| formula | symmetry | case | theory | remark | result |
|---|---|---|---|---|---|
| yttrium scandium oxide (YScO3) | Ibca, no. 73 | (1 0 1) face, outermost layer YO2, subsurface O, from the bulk band edges | hybrid DFT (HSE06) | - | VBM depth below vacuum 6.11 eV |
| InAs0.1875P0.8125/In0.8125Ga0.1875P interface (substrate: InP(110)) | - | - | HSE06 + SOC | - | conduction-band offset (In0.8125Ga0.1875P minus InAs0.1875P0.8125) 0.034 eV; valence-band offset (InAs0.1875P0.8125 minus In0.8125Ga0.1875P) 0.095 eV; calculated energy gap of InAs0.1875P0.8125 1.180 eV; calculated energy gap of In0.8125Ga0.1875P 1.310 eV |
| Pt-Al compound PtAl3 | P21/m, no. 11 | - | DFT (r2SCAN) | - | real dielectric function ε1(633 nm) -3.8; optical dielectric constant (imaginary part, 633 nm) 24 |
| Cd6S5Te | R3 | at 4.5 GPa | Stillinger-Weber (force field) | - | V/N 24.4 A^3/atom |
| C14H18Cu2N2O14(0 1 -1) surface | P-1, no. 2 | outermost layer H (out of HO), subsurface HO, 2 H, 2 H, O (out of HO) and H | r2SCAN+rVV10 | - | surface relaxation Δz of the outer H atoms (relative to the slab center, outward positive) -0.10 Å |
| scandium nickel phosphide (ScNiP) | P21/m, no. 11 | - | DFT (r2SCAN) | - | L* 75; CIE 1976 a* coordinate 1; color parameter b* 1; CIELAB chroma C* 2 |
| Cl2Mn2O5Sr3 | I4/mmm, no. 139 | - | r2SCAN+U | - | net spin moment 0.67 μB/atom |
| MgTe2O5 | Pbcn | Al on Mg's site, in the growth that favours it most | r2SCAN with HSE06 band edges | - | ΔEf(q = +1) with the Fermi energy at the VBM -0.75 eV; ΔEf(q = -1) with the Fermi energy at the VBM 4.41 eV |
| Na2UF6 | Immm | - | r2SCAN+U | - | principal EFG component Vzz at the Na site 0.074 ×10²¹ V/m²; electric field gradient asymmetry η at the sodium nucleus 0.47; Na quadrupolar coupling magnitude 0.187 MHz; highest pure quadrupole resonance frequency of sodium 0.097 MHz |
| Ba2CrSbO6 | Fm-3m | at 300 K | r2SCAN+U | - | lattice thermal conductivity κL 9.7 W/(m·K); isotopically pure lattice thermal conductivity 9.7 W/(m·K); lattice thermal conductivity κL for 100 nm grains 5.8 W/(m·K); lattice component of thermal diffusivity 3.8 mm²/s; CV per unit volume 2.57 MJ/(m³ K); heat-capacity-weighted anharmonic linewidth-to-frequency ratio in percent 1.6 |
| Sc-Rh-Sn compound Sc8RhSn2 | Immm, no. 71 | - | DFT (r2SCAN) | - | Drude plasma energy ħΩ_p 2.13 eV; √⟨v_F²⟩ 2.45 ×10⁵ m/s; electrical resistivity times electron MFP 28.3 ×10⁻¹⁶ Ω m²; plasma frequency along the direction where it is lowest 1.79 eV; maximum plasma energy ħω_p 2.57 eV; ρ0λ along the best axis 19.8 ×10⁻¹⁶ Ω m² |
| Ac2AsH2I | P-3m1 | - | DFT (r2SCAN) | - | B/G 1.39; longitudinal wave speed cL 3.63 km/s; transverse wave speed cT 2.20 km/s; Debye-averaged speed of sound 2.43 km/s; Debye temperature θD 248 K; minimum lattice thermal conductivity 0.53 W/(m·K) |
| RbFe2F6 | Pnma | - | r2SCAN+U | - | vibrational free energy at 50 K 45 meV/atom; vibrational free energy at 100 K 42 meV/atom; vibrational free energy at 200 K 26 meV/atom; vibrational free energy at 298 K 1 meV/atom; vibrational free energy at 600 K -115 meV/atom; vibrational free energy at 1000 K -327 meV/atom |
| LaO4Pr2Se3Sm | Amm2, no. 38 | - | DFT (r2SCAN) | 4f levels left out | formation energy relative to the convex hull 0.0 meV/atom; calculated density 6.46 g/cm³ |
| rubidium potassium copper arsenide (RbK2Cu3As2) | R-3m, no. 166 | - | DFT-PBEsol | - | hole conductivity effective mass (directional harmonic mean) 0.709 m₀; Hill shear modulus 14.50 GPa; VRH-averaged elastic modulus E 36.94 GPa; elastic stiffness c11 46.07 GPa; elastic stiffness c12 13.80 GPa |
| Sr-Au-Bi compound Sr2Au8Bi | C2/m, no. 12 | - | DFT (r2SCAN) | - | Sr 4d PDOS at EF (states/eV/Sr atom) 0.35; Au 5d PDOS at EF (states/eV/Au atom) 0.066; Bi 6s PDOS at EF (states/eV/Bi atom) 0.031; Bi 6p PDOS at EF (states/eV/Bi atom) 0.67 |
| indium gallium selenide (InGaSe2) | P3m1, no. 156 | - | vdW-DF3-opt1 | - | V/N 26.4 A^3/atom |
| Sr3MnSi2O8 | P-3m1 | - | r2SCAN+U | - | net spin moment 0.00 μB/atom |
| tetragonal MgF2(100) grown on tetragonal AlGaAs2(001) [zincblende (100)] | - | - | r2SCAN+rVV10 | - | W_sep 0.205 J/m²; minimum atom–atom distance between film and substrate 2.30 Å; interfacial dipole -0.165 eV |
| francium potassium bromide (Fr2KBr3) | P-3m1, no. 164 | - | r2SCAN+rVV10 | - | ab-plane effective electron mass 0.35 m₀; electron effective mass along [001] 0.38 m₀ |
| Co-Pd-Bi compound Co2PdBi2 | I4/mmm, no. 139 | - | DFT (r2SCAN) | - | V/N 19.0 A^3/atom |
| cubic Nd2O3 | - | - | DFT (r2SCAN) | - | wavenumber of the most intense Raman band 361 1/cm; average ion-clamped dielectric constant 3.98 |
| cesium samarium zinc telluride (CsSmZnTe3) | Cmcm, no. 63 | (0 0 1) face, outermost layer half a plane of CsZnTe, subsurface Te, from the bulk band edges | r2SCAN+rVV10 | 4f levels left out | VBM depth below vacuum 4.59 eV |
| hexagonal La(0001) grown on chalcopyrite AgAlTe2(101) | - | - | r2SCAN+rVV10 | - | minimum atom–atom distance between film and substrate 2.99 Å; interfacial dipole -0.791 eV |